Calculated properties

According to WC, Sr₂OS (No. 166) has a unit-cell volume (hexagonal axes) of 256.3 Å³ and a number of atoms in the cell of 12.

According to rVV10, Be2SiO4 (R-3) has a unit-cell volume (hexagonal axes) of 1144 Å³ and a number of formula units Z of 18.

At the r²SCAN level, Al₂Ga₂N₃P (No. 35) shows a unit-cell volume of 207.5 Å³ and a number of formula units Z of 2.

At the vdW-DF3-opt1 level, WOCl₄ (No. 79) shows a unit-cell volume of 269.6 Å³ and a number of formula units Z of 2.

At the vdW-DF2 level, InAsS (P21/m) (remark: doubtful: it relaxed to a cell whose proportions differ from the given one's by over 8%) shows a unit-cell volume (6 atoms) of 163.1 Å³.

At the r2SCAN+U level, SrVP₂O₈ (No. 2) shows a unit-cell volume (Z = 2) of 322.6 Å³.

At the r²SCAN level, ZrGeSb (No. 129) shows a unit-cell volume of 127.3 Å³ and a number of formula units Z of 2.

According to PBEsol, AlAuHf (No. 187) has a unit-cell volume of 53.11 Å³ and a number of atoms in the cell of 3.

According to r2SCAN+U, CoTeO4 (P21/c) has a unit-cell volume of 134.5 Å³, a number of formula units Z of 2 and a volume per atom of 11.21 Å³.

According to r²SCAN, tetragonal YOCl has a unit-cell volume of 101.5 Å³, a number of formula units Z of 2 and a volume per atom of 16.92 Å³.

At the r2SCAN+rVV10 level, BaAgInTe3 (P21/m) shows a unit-cell volume of 388.0 Å³ and a number of atoms in the cell of 12.

According to r²SCAN, BiLa₂F₁₁ (No. 72) has a unit-cell volume (56 atoms) of 993.4 Å³.

According to LDA, Sn₃Pb₇ (No. 12) has a unit-cell volume of 566.8 Å³ and a number of formula units Z of 2.

According to r²SCAN, LiNaO₂ (No. 194) has a unit-cell volume of 80.32 Å³ and a number of formula units Z of 2.

According to r²SCAN, Na4ScSbO6 (C2) has a unit-cell volume (24 atoms) of 284.4 Å³.

According to PBEsol, wurtzite CdO (No. 186) has a unit-cell volume of 65.17 Å³, a number of formula units Z of 2 and a volume per atom of 16.29 Å³.

At the PET-OMat-S (machine-learned potential) level, Ta₃HfC₄ (No. 221) shows a unit-cell volume (Z = 1) of 92.02 Å³ and a volume per atom of 11.50 Å³.

According to PBE, Pb₃Y₅ (No. 193) has a unit-cell volume of 474.6 Å³ and a number of formula units Z of 2.

According to r²SCAN, MoTiTaP₃ (No. 146) has a unit-cell volume (hexagonal axes) of 272.8 Å³, a number of atoms in the cell of 18 and a volume per atom of 15.15 Å³.

According to AM05, Hf₂N (No. 164) has a unit-cell volume of 45.61 Å³ and a number of formula units Z of 1.

According to MACE-MPA-0 (machine-learned potential), zinc-blende CdS (No. 216) has a unit-cell volume (Z = 4) of 210.4 Å³.

At the r²SCAN level, L12-ordered Pt₃Co shows a unit-cell volume (4 atoms) of 58.00 Å³.

According to r²SCAN, ZrHf₅CN₅ (No. 8) has a unit-cell volume of 283.9 Å³ and a number of formula units Z of 2.

According to PET-OMat-S (machine-learned potential), Ti8Fe6IrRh (I4/mmm) has a unit-cell volume (32 atoms) of 431.0 Å³ and a volume per atom of 13.47 Å³.

At the r²SCAN level, W₂Mg₃Sr₃O₁₂ (No. 230) shows a unit-cell volume (Z = 8) of 2120 Å³.

At the r²SCAN level, Zn₃LiBa₄Ge₄ (No. 121) shows a unit-cell volume of 641.9 Å³ and a number of atoms in the cell of 24.

According to rVV10, TlCaTeI (No. 160) has a unit-cell volume (hexagonal axes) of 455.1 Å³ and a number of atoms in the cell of 12.

At the r²SCAN level, TiZrHfBa₃O₉ (No. 156) shows a unit-cell volume of 210.2 Å³, a number of formula units Z of 1 and a volume per atom of 14.01 Å³.

According to LDA+U, KFeO6Cl (P312) has a unit-cell volume (Z = 1) of 109.1 Å³.

At the PET-OMat-S (machine-learned potential) level, C15 Co₂Y shows a unit-cell volume of 365.5 Å³ and a number of formula units Z of 8.

At the PET-OMat-S (machine-learned potential) level, IrFeCeP₂ (No. 119) shows a unit-cell volume (Z = 2) of 155.2 Å³.

According to LDA, PtK₂SeS (No. 47) has a unit-cell volume (Z = 2) of 239.1 Å³.